Computed values

Calculations on interstitial arsenic (Asᵢ) diffusion in cubic zinc(II) sulfide in F-43m (zinc-blende, 1- charge state) with HSE06 yield a migration barrier for 3D percolation of 0.58 eV.